## Rh2AgGe [Fm-3m]
PBEsol+SOC results
mean atomic volume: 14 Å^3/atom

## Ni5 Sn7 [#107]
DFT-r2SCAN results
CIE L*: 78
a* value: 1
CIE b*: 4
chroma C*: 4

## Gd1 P1 Pt1 (11-20) surface [#187], 8.2 Å thick film
DFT-PBEsol results
magnetization M: 2.3 μB/atom

## Cu1 La2 Pt3 [#69]
DFT-r2SCAN results
density of states at the Fermi energy: 0.61 per eV per atom